Computed values

Task: estimate the r²SCAN + spin-orbit coupling result for positive charge carriers (holes) in indium sulfide (In2S3) (space group Imm2, no. 44).
Answer: highest power factor over relaxation time (300 K) 11 ×10¹⁰ W/(m K² s), highest power factor over relaxation time (600 K) 22 ×10¹⁰ W/(m K² s) and highest power factor over relaxation time (900 K) 30 ×10¹⁰ W/(m K² s)

Task: estimate the HSE06 + spin-orbit coupling result for positive charge carriers (holes) in IrSbTe (space group P2_13, no. 198).
Answer: highest power factor over relaxation time (300 K) 32 ×10¹⁰ W/(m K² s), highest power factor over relaxation time (600 K) 72 ×10¹⁰ W/(m K² s) and highest power factor over relaxation time (900 K) 92 ×10¹⁰ W/(m K² s)

Task: estimate the HSE06 + spin-orbit coupling result for holes in CaPd2F6 (space group C2/c).
Answer: highest power factor over relaxation time (300 K) 10 ×10¹⁰ W/(m K² s), highest power factor over relaxation time (600 K) 19 ×10¹⁰ W/(m K² s) and highest power factor over relaxation time (900 K) 25 ×10¹⁰ W/(m K² s)

Task: estimate the r²SCAN + spin-orbit coupling result for holes in NdPdAs (space group P63/mmc) (remark: The undoped crystal's own electrons and holes change the coefficient by 10 μV/K or more up to 10²⁰ per cm³ at 300 K, up to 10²¹ at 600 K and up to 10²¹ at 900 K, and the second set's often at heavier doping and lower temperature too. Those values, of which some even have their sign reversed, hang on the overlap, and on giving electrons and holes the same relaxation time. r2SCAN can close a real gap. In the DFT code and without spin-orbit coupling, HSE06 gives these bands no gap).
Answer: highest power factor over relaxation time (300 K) 0.81 ×10¹⁰ W/(m K² s), highest power factor over relaxation time (600 K) 1.9 ×10¹⁰ W/(m K² s) and highest power factor over relaxation time (900 K) 2.3 ×10¹⁰ W/(m K² s)